Calculated properties

crystal  symmetry  case  theory  result
Zn4Se2I3Br  Pmm2  -  HSE06+D3  calculated least direct gap 2.97 eV; density 5.14 g/cm³; energy above competing phases 8 meV/atom
hexagonal Sc2CrBe3  P6_3/mmc, hexagonal  -  DFT-r2SCAN  largest atomic moment 2.83 μB; magnetisation 0.00 T; size of the spin polarisation at Fermi level 0.0 %; lead of parallel spins over the best other order -69 meV per magnetic atom
CaZn2Ge2  I4/mmm  -  DFT-r2SCAN  density 5.47 g/cm³; energy above competing phases 18 meV/atom; cohesive energy 2.93 eV/atom; states at Fermi level 0.21 per eV per atom
cubic LiCdP  F-43m, cubic  same cell size and shape as LiZnP  DFT-PBEsol  lowest optical phonon at the zone centre (negative if imaginary) 283.8 cm⁻¹